Simulation summary

Crystal & Space group & System & Method & Remark & Result \\
\hline
Ti3FeIr2 & P4/mmm & - & DFT-r2SCAN & - & K$_{0}$ 205 GPa \\
LaAlSeS & Pm & biaxially strained by +1.6% in the (001) plane & DFT-PBEsol & - & lowest optical-branch frequency at the BZ center (negative for an imaginary mode) 112.4 cm-1 \\
SrV$_{2}$O$_{6}$ & Pnma & - & DFT-r2SCAN & - & specific heat capacity at 300 K 0.589 kJ/(kg K) \\
BaMgSn$_{3}$ & I4mm & - & DFT-r2SCAN & - & reflectivity (450 nm) 58 %; reflectivity (550 nm) 55 %; reflectivity (633 nm) 53 %; reflectivity (650 nm) 53 % \\
PtCoO$_{2}$ delafossite & - & +2.25% [0001]/[11-20] shear strain & CHGNet 0.3.0 (machine-learned potential) & - & energy relative to the unstrained structure 0.582 meV per atom; shear stress τ 0.794 GPa \\
I4/mmm Mn2Au(001) on Fm-3m NaCl(110) & - & - & r2SCAN+rVV10 with HSE06 band edges & this method failed a lab check: a barrier's change between two metals on one substrate & n-type barrier height 2.71 eV; p-type barrier height 3.98 eV \\
P4SO6 & P21/c & at 3 GPa & HSE06+D3(BJ) & - & electron band mass 1.11 m0 \\
InPaBr$_{6}$ & C2/m & - & r2SCAN+rVV10 & - & effective DOS N$_{v}$ (T = 300 K) 6.9e+19 per cm³; valence-band separation E$_{v1}$ − E$_{v2}$ 0.73 eV \\
C16H14FeN6S4 & P-1 & - & r2SCAN+rVV10 & - & MFA critical temperature T$_{c}$ 40 K; Weiss temperature 40 K; total magnon bandwidth W$_{mag}$ 10 meV \\
ScPd$_{3}$(111) [Pm-3m] grown on scandium trialuminide (111) [Pm-3m] & - & - & r2SCAN+rVV10 & - & work of interfacial separation 3.70 J/m^2; minimum distance across the interface d$_{min}$ 2.66 Å; contact potential difference Φ(ScPd$_{3}$) − Φ(ScAl$_{3}$) 0.10 eV \\
Na$_{2}$LiPSe$_{4}$ & I-4 & - & AM05 & - & electron band mass 0.81 m0 \\
Na$_{4}$MgU$_{3}$N$_{8}$ & R-3m & - & DFT-HSE06 & - & calculated E$_{g}$^SOC 2.21 eV \\
Li2HgS2 & C2/m & - & DFT-r2SCAN & - & convex hull distance ΔE$_{hull}$ 41 meV per atom; crystal binding energy relative to isolated atoms 2.87 eV/atom; ρ 4.08 g/cm3; formation energy with SOC -0.969 eV/atom \\
CsRb$_{2}$CdH$_{5}$ & I4/mcm & Rb$_{Cs}$ center & r2SCAN with HSE06 band edges & - & (+2/0) CTL above the VBM 0.92 eV; (+2/0) CTL below the CBM 2.86 eV \\
MgNi3B & Pm-3m & - & DFT-r2SCAN & - & shear modulus μ 58 GPa \\
CaYAgS3 & C2/m & - & r2SCAN shifted to the HSE06 gap & - & refractive index at 589 nm for light polarized at 10° to a 2.60; refractive index n$_{b}$ at 589 nm 2.64; refractive index at 589 nm for light polarized nearly perpendicular to the ab plane 2.66 \\